Compound & Symmetry & Case & Method & ER of the wire-grid polarizer (WGP) at 365 nm [dB] & Transmission of the wire grid at 365 nm [%] \\
\hline
Ni$_5$O$_8$ & R$\bar{3}$m & - & Meep, on r²SCAN+U with the gap of HSE06 & 25.8 & 66 \\
Ta$_2$NiRu$_3$Zn$_2$ & Pn$\bar{3}$m & - & Meep, on r²SCAN & 46.8 & 60 \\
Sc$_2$MgZn$_3$ & P4/mmm & - & Meep, on r²SCAN & 26.1 & 66 \\
Hf$_3$TiNi$_4$Ge$_4$ & P$\bar{4}$3m & gap: own, wavelength: 365, period: 100, width: 30, height: 150 & Meep, on r²SCAN & 64.3 & 58 \\
La$_4$Pd$_3$Te & P6$_3$/mmc & - & Meep, on r²SCAN+rVV10 & 23.2 & 65 \\
B2 MnZn & Pm-3m & - & Meep, on r²SCAN & 43.1 & 62 \\
NaLi$_7$Mg$_4$Cd$_4$Bi$_8$ & I$\bar{4}$m2 & - & Meep, on r²SCAN+rVV10 with the gap of HSE06 & 56.4 & 57 \\
NbGeAs & P4/nmm & - & Meep, on r²SCAN & 52.1 & 57 \\